- Ho6ErS8 [Fm-3m]: GGA-PBEsol energy of formation -2.2 eV per atom
- CsH3O6Se2 [P1, triclinic]: r²SCAN energy of formation -1.1 eV per atom
- CaMg11Zn [C2/m, monoclinic]: r²SCAN energy of formation 0.0 eV per atom
- Cl4Na2Zn [Cmmm, orthorhombic]: GGA-PBEsol energy of formation -1.6 eV per atom
- C6Cl2N2S2Se2 [P2_1/c, monoclinic]: r2SCAN+rVV10 energy of formation 0.2 eV per atom
- LaGd3O4Cl4 [Amm2]: r²SCAN energy of formation -3.4 eV per atom
- NbIrSi [Pnma]: MACE-MPA-0 (machine-learned potential) energy of formation -0.9 eV per atom
- BaPt5Sn2 [Immm]: r²SCAN energy of formation -0.5 eV per atom
- Ga5N3O3 [Pmm2, orthorhombic]: r2SCAN+D3(BJ) energy of formation -1.3 eV per atom
- Cl8Ni2Rb3 [C2, monoclinic]: r2SCAN+U+rVV10 energy of formation -1.4 eV per atom
- AlZn3 [I4/mmm, tetragonal]: HSE energy of formation 0.0 eV per atom
- Cd4S2SeTe [I-4m2, tetragonal]: LAK energy of formation -0.6 eV per atom